Simulation summary

## CsAgCl4 [C2/c]
Boltzmann equation in r2SCAN+rVV10 results
mean phonon Γ/ω at 300 K (r2SCAN BTE): 8.20 %